Q: What does r2SCAN meta-GGA give for Fe₆Ga (space group C2/m, #12)?
A: The volume is 11.9 Å³/atom.